Simulation summary

formula & space group & functional & Fermi-level density of states [per eV per atom] \\
\hline
La2Co2Al & Cmmm & DFT-r2SCAN & 0.51 \\
BaLaPd4In2 & P-6m2 & DFT-r2SCAN & 0.44 \\
Ir1 Pt3 Sc4 & Pmmm & DFT-r2SCAN & 0.49 \\
Mg4CuAg2 & R-3m & DFT-r2SCAN & 0.29 \\
Bi3 Hf4 S1 & Pmmn & r²SCAN+rVV10 & 0.39 \\
Ge2 Nb3 & P4/mbm & DFT-r2SCAN & 0.61 \\
Tl2O3 & R-3c & DFT-r2SCAN & 0.045 \\
Au1 Ga7 La2 & P-4m2 & DFT-r2SCAN & 0.17 \\
Al1 Cr1 Mn8 Ta2 & Cm & DFT-r2SCAN & 0.59 \\
Al2 Co3 Fe1 & P4/mmm & DFT-r2SCAN & 0.22 \\
Ca1 Ni4 Sn1 & F-43m & DFT-r2SCAN & 0.81 \\
Al1 Cu3 & Immm & DFT-r2SCAN & 0.30 \\
ordered IrGa$_{0.25}$Al$_{0.75}$ & P4/mmm & DFT-r2SCAN & 0.20 \\
La2Zn3Ga5 & P-4m2 & DFT-r2SCAN & 0.28 \\
Au3 Sr1 Zn1 & I4mm & DFT-r2SCAN & 0.38 \\
Bi2 La1 Y1 & R-3m & r²SCAN+rVV10 & 0.11 \\
CrB & Pnma & DFT-r2SCAN & 0.87 \\
N6 Nb1 Sc5 & C2/m & DFT-r2SCAN & 0.22 \\
Ru1 Ti2 V3 & R-3m & DFT-r2SCAN & 0.61 \\
Ag5 Bi1 & Cmmm & DFT-r2SCAN & 0.26 \\
BaZnGa2Ge & Imm2 & DFT-r2SCAN & 0.20 \\
B1 Fe6 Nb2 & I4/mmm & DFT-r2SCAN & 0.74 \\
Ir1 Mg1 Pt1 Zr1 & F-43m & DFT-r2SCAN & 0.47 \\
H1 Mg2 Pd6 & Fm-3m & DFT-r2SCAN & 0.71 \\